Computed values

- Ti$_2$TaAlIr$_4$Pt$_8$ (space group #42): MACE-MPA-0 (machine-learned potential) conventional cell volume (Z = 4) 966.2 Å³
- CaSi2Sb (space group P2/c): r²SCAN unit-cell volume (80 atoms) 2026 Å³
- Ag$_2$HgGeS$_3$Te (space group #8): r²SCAN volume of the conventional unit cell 399.6 Å³, number of formula units Z 2
- Bi2SSeTe (space group R3m, no. 160): PBE+D3(BJ) conventional cell volume (hexagonal axes) 432.0 Å³, number of atoms in the cell 15, volume per atom 28.80 Å³